DFT results

compound; symmetry; system; functional; remark; result; observed
amorphous W61Si39; -; -; r²SCAN; "a learned potential made the glass; not converged"; Seebeck coefficient (300 K) -1.9 uV/K; -
Li₂Ba₂SbAs; P-6m2; C dopant on an As site (CAs); HSE; further charges may be stable; "transition level ε(2+/0) measured from the VBM 0.36 eV; transition level ε(2+/0) measured down from the CBM 0.99 eV; transition level ε(0/-) measured from the VBM 0.89 eV; transition level ε(0/-) measured down from the CBM 0.45 eV"; -
chalcopyrite MgSiP2; I-42d; interstitial Si; r²SCAN with HSE06 band edges; further charges may be stable; "ZPL energy for electron capture by the +2 charge state 1.08 eV; Franck-Condon shift dFC for capture of an electron by a center of charge +2 0.62 eV; average vibrational quantum for electron capture by a centre of charge +2 19 meV; lower-bound estimate of the Huang–Rhys parameter S for electron trapping in charge state +2 33.0; classical electron capture barrier for charge state +2 0.09 eV; peak photon energy emitted if electron capture by the +2 charge state is radiative 0.46 eV"; -
MgSbAsO6; P-31c; at 300 K; r²SCAN; -; "median group velocity of heat-carrying phonons along the direction of highest thermal conductivity 3.3 km/s; median relaxation time of heat-carrying phonons along the highest-κ direction 12 ps"; -
SrAs₂S₄; P1; -; HSE06 with spin-orbit coupling where it matters, averaged at 300 K, over all directions; -; ⟨mh*⟩ (HSE06) 1.61 m0; -
CrCm₂SbO₇; Imma; -; r²SCAN+U; -; magnetic moment at the Cr site 2.51 Bohr magnetons; -
SnSi₃O₈; Immm; -1.5% [100] uniaxial strain; r²SCAN; -; "hole eff. mass (directional harmonic avg.) 1.373 m0; strain-induced change in total energy 3.603 meV/atom; σ (uniaxial, tension positive) -8.522 GPa"; -
Ba₂CuAgAs₂; P-6m2; -; r²SCAN+rVV10; -; "mean Bader charge on barium atoms 1.32 e; mean Bader charge on copper atoms -0.06 e; mean Bader charge on silver atoms -0.23 e; mean Bader charge on arsenic atoms -1.17 e"; -
Na₃Sr₂YbBiAs₂; Amm2; -; r²SCAN+rVV10; -; "ε″ (interband, 0.5 eV) 2.3; ε″ (interband, 0.75 eV) 1.9; ε″ (interband, 1 eV) 2.3; ε″ (interband, 1.25 eV) 1.6; ε″ (interband, 1.5 eV) 1.5; ε″ (interband, 2 eV) 2.7"; -
Hg₃ZnTe₄(1 1 0) slab; I-42m; -; r²SCAN+rVV10; -; surface energy 0.30 J/m²; -
CrCl3; C2/m; -; GGA-PBE; -; formation enthalpy -1.19 eV atom⁻¹; formation enthalpy = -560 kJ/mol, or -1.45 eV/atom (monoclinic)
amorphous Se-Te-Si (14 at.% Te and 8 at.% Si, balance Se); -; -; r²SCAN+rVV10; a learned potential made the glass; mass density 4.25 g cm⁻³; -
LiZnPO₄(1 0 0) slab; I-4; 11.8 Å thin film; HSE; -; surface energy 0.65 J/m²; -
Tl6TaVS8; P-43m; -; r²SCAN+rVV10 shifted to the HSE06 gap; -; "direct absorption onset at α = 10 μm⁻¹ 3.12 eV; direct absorption coefficient at 589 nm 0.00 per μm; ideal solar cell efficiency for a 0.5 μm thick absorber with direct absorption only 7.4 %"; -
BaPr2PdO5; P4/mbm; (101) surface; r²SCAN; -; surface energy 1.25 J/m²; -
TiAl(101)/Ag₂ZnSiS₄(010) interface; -; -; r²SCAN+rVV10; this method failed a lab check: work of separation; work of separation 1.50 J/m²; -
La₃CoGaS₇; P6₃; T = 300 K; r²SCAN; -; "phonon frequency below which 50% of the heat is carried for a grain size of 100 nm 38 1/cm; phonon frequency below which 90% of the heat is carried for a grain size of 100 nm 104 1/cm"; -
YOsGe3; I4mm; -; PET-OMat-S (machine-learned potential); -; wavenumber of the lowest-lying optical phonon at the Brillouin zone centre (negative if imaginary) 81.23 1/cm; -
MnN₂S₂; P-1; -; r²SCAN+rVV10; -; "distance between nearest nitrogen atoms 1.09 Å; Mn–S nearest-neighbor distance 2.33 Å"; -
GdNi₉In₂; P4/mbm; -; r²SCAN; -; net magnetization 0.00 μ_B/atom; -
FeMo₃S₄; P-1; -; HSE; -; theoretical minimum vertical gap between the valence and conduction bands 1.30 eV; -
Ba₅SrO₆; Cmmm; -; HSE; -; average volume per atom 20.5 Å3/atom; -
ZnNiSi2O6; C2/c; -; r²SCAN+U shifted to the HSE06 gap; -; "refractive index in the long-wavelength limit 1.73; ion-clamped dielectric constant 2.99; refractive index n (λ = 589 nm) 1.75; optical anisotropy Δn in the long-wavelength limit 0.040; optical birefringence at 589 nm 0.041; Abbe no. 58"; -
hcp Hf; P6₃/mmc; -; r²SCAN; -; (ρλ)_max (worst transport axis) 14.8 ×10⁻¹⁶ Ω m²; -
LaAg₂In₃; C2/m; -; r²SCAN; -; "L* 83; redness (a*) 2; color parameter b* 3; C* 4"; -
Cs₂Sr₂BiP; P4mm; -; r²SCAN+rVV10; -; "Sr–P nearest-neighbor distance 3.08 Å; Sr–Bi nearest-neighbor distance 3.34 Å; Cs–Bi nearest-neighbor distance 3.69 Å; Cs–P nearest-neighbor distance 3.75 Å"; -
Ba₃Y₂P₄; R3; -; r²SCAN; -; formation enthalpy -1.33 eV atom⁻¹; -
galena (PbS); Fm-3m; La dopant on a Pb site (LaPb); HSE; further charges may be stable; "transition level ε(+/0) measured from the VBM 0.81 eV; transition level ε(+/0) measured down from the CBM 0.00 eV"; -
In5N3As2; I4/mmm; at 6 GPa; r²SCAN; -; average volume per atom 16.6 Å3/atom; -
Ca₂Ge₃O₈; C2/m; -; HISS; -; theoretical band gap 6.12 eV; -
Y₃Pd₁₂In; P4/mmm; -; r²SCAN; -; "zz component of the In electric-field-gradient tensor in its principal axis system -1.52 ×10²¹ V/m²; In quadrupolar asymmetry parameter ηQ 0.00; magnitude of CQ(In) 28.3 MHz; max. NQR freq. (In) 4.72 MHz"; -
ScGeNbO₆; P4₂nm; -; r²SCAN; -; "hole effective mass mh* in the (001) plane 1.8 m0; hole mass parallel to the c-axis 2.3 m0"; -